When Be(N3)2 (beryllium diazide) [No. 84] is calculated with r2SCAN, of the electrons alone, at long wavelengths, the birefringence is 0.284 and the optical refractive index is 1.642.